Compound  Symmetry  Method  Unit cell volume [Å³]  Number of atoms in the cell  Volume per atom [Å³]
Mg2PtSn2  P-1  r²SCAN  220.1  10  22.01